According to HSEsol, Cs2PbO3 (Cmcm) has a total magnetic moment of 0.00 μB per formula unit. According to r2SCAN meta-GGA, TmSeO<sub>3</sub>Cl (No. 62) (remark: 4f moments left out) has a net moment per formula unit of 0.00 μB. At the r²SCAN+rVV10 level, tetragonal ZrOS (P4/nmm) shows a magnetic moment of 0.00 μB/formula unit. At the r²SCAN+rVV10 level, Sc<sub>2</sub>Ni<sub>2</sub>Te<sub>5</sub> (No. 123) shows a total spin moment per formula unit of 0.00 μB.